{"compound": "MgCd2NpO6", "space_group": "P21/c, monoclinic", "method": "r2SCAN+U", "net magnetic moment [μB per atom]": 0.10}
{"compound": "CaPtCd", "space_group": "Pnma, orthorhombic", "method": "r2SCAN+rVV10", "net magnetic moment [μB per atom]": 0.00}
{"compound": "Mn5Ru6Si", "space_group": "Immm", "method": "DFT-r2SCAN", "net magnetic moment [μB per atom]": 0.00}
{"compound": "Fe3B", "space_group": "I-42m", "system": "-1.2% biaxial strain in the (100) plane", "method": "DFT-PBEsol", "net magnetic moment [μB per atom]": 1.26}
{"compound": "HoTiGe", "space_group": "P4/nmm, tetragonal", "method": "SCAN+rVV10", "net magnetic moment [μB per atom]": 1.74}
{"compound": "MnBiO3", "space_group": "Pm-3m", "method": "r2SCAN+SOC", "net magnetic moment [μB per atom]": 0.76, "observed": "MnBiO3 (monoclinic perovskite, C2/c): saturation moment per atom = 0.72 μB"}
{"compound": "Mg2Mn3ScS8", "space_group": "C2/m, monoclinic", "method": "DFT-r2SCAN", "net magnetic moment [μB per atom]": 0.28}
{"compound": "Ca2PbTe3", "space_group": "I4/mmm, tetragonal", "method": "r2SCAN+rVV10", "net magnetic moment [μB per atom]": 0.00}